{"compound": "Cr2Nb3WO12", "space_group": "I41md", "method": "r²SCAN+U", "remark": "the magnetic order is undecided", "max. atomic moment [μB]": 2.52, "magnetization [T]": 0.52, "energy advantage of parallel spin alignment over the best alternative arrangement [meV per magnetic atom]": -1}
{"compound": "Ca5Zn2Bi5", "space_group": "C2/m", "method": "r²SCAN+rVV10", "interband part of Im ε(ω) at a photon energy of 3 eV": 16, "interband part of Im ε(ω) at a photon energy of 5 eV": 6.8}
{"compound": "R-3c InBO3(10-11) on Cm ScAl3N4(010) [wurtzite (11-20)]", "method": "r²SCAN+rVV10", "work of interfacial separation [J/m2]": 2.10, "shortest interfacial contact distance [Å]": 1.48, "interfacial dipole [eV]": 0.61}
{"compound": "Ti2BiS", "space_group": "R-3m", "method": "r²SCAN", "3d-projected electron count per Ti site in the occupied bands": 3.1, "normalized first moment of the occupied Ti 3d projected density of states about E_F [eV]": -2.27, "6s-projected electron count per Bi site in the occupied bands": 1.7, "normalized first moment of the occupied Bi 6s projected density of states about E_F [eV]": -11.34, "6p-projected electron count per Bi site in the occupied bands": 3.7, "normalized first moment of the occupied Bi 6p projected density of states about E_F [eV]": -2.93}
{"compound": "Ca2Co2AlC", "space_group": "Immm", "method": "r²SCAN", "magnetic moment [μB per atom]": 0.00}
{"compound": "Zn4TaNbO9", "space_group": "P3c1", "method": "PET-OMat-S (machine-learned potential)", "Hill-averaged shear modulus G_H [GPa]": 49.17, "VRH-averaged elastic modulus E [GPa]": 132.7, "elastic tensor component C11 [GPa]": 249.1, "elastic tensor component C12 [GPa]": 136.3, "elastic tensor component C13 [GPa]": 80.59, "elastic tensor component C33 [GPa]": 239.2}
{"compound": "BaMgS2O8", "space_group": "R-3", "system": "+1.2% biaxial strain in the (10-10) plane", "method": "DFT-LDA", "calculated energy gap [eV]": 5.91}
{"compound": "C15H16N2O5S", "space_group": "P-1", "method": "r²SCAN+rVV10", "electric field gradient (EFG) V_zz at sulfur nuclei [×10²¹ V/m²]": 17.8, "electric field gradient asymmetry η at the sulfur nucleus": 0.61, "unsigned quadrupole coupling constant (QCC) of S [MHz]": 29.9, "highest pure quadrupole resonance frequency of sulfur [MHz]": 15.9}
{"compound": "In3PAsSb", "space_group": "Pm", "system": "+1% biaxial strain in the (001) plane", "method": "r²SCAN", "V/N [Å3/atom]": 30.1}
{"compound": "BaLa", "space_group": "P4/nmm", "method": "r²SCAN", "density ρ [g cm⁻³]": 4.60}
{"compound": "La4GeTeSe2", "space_group": "P2/m", "method": "r²SCAN+rVV10", "ρλ along the worst axis [×10⁻¹⁶ Ω m²]": 28.8}
{"compound": "tungsten oxytetrachloride", "space_group": "I4", "lab value": "formation enthalpy -671.1 kJ/mol (298.15 K)", "method": "HSEsol", "formation energy from the elements [eV per atom]": -1.24}
{"compound": "ordered K0.5Na0.5LiSO4", "space_group": "P212121", "method": "r²SCAN", "average Bader charge of K [e]": 0.89, "average Bader charge of Na [e]": 0.91, "average Bader charge of Li [e]": 0.91, "average Bader charge of S [e]": 4.08, "average Bader charge of O [e]": -1.47}
{"compound": "FrRb2Br3", "space_group": "P-3m1", "method": "r²SCAN", "average ε_∞": 2.463, "directionally averaged long-wavelength refractive index": 1.569, "birefringence (n_e − n_o)": 0.004}
{"compound": "BaLaGaSe4", "space_group": "P21/m", "method": "r²SCAN+rVV10", "unsigned quadrupole coupling constant (QCC) of La [MHz]": 46.5, "highest pure quadrupole resonance frequency of lanthanum [MHz]": 8.94, "electric field gradient (EFG) V_zz at gallium nuclei [×10²¹ V/m²]": -1.15, "electric field gradient asymmetry η at the gallium nucleus": 0.20, "unsigned quadrupole coupling constant (QCC) of Ga [MHz]": 4.74, "highest pure quadrupole resonance frequency of gallium [MHz]": 2.39}
{"compound": "tetragonal Hf5Te4 (100) on top of trigonal Te (10-10), coincidence cell 2", "method": "r²SCAN+rVV10", "shortest interfacial contact distance [Å]": 2.83, "interfacial dipole [eV]": -1.30}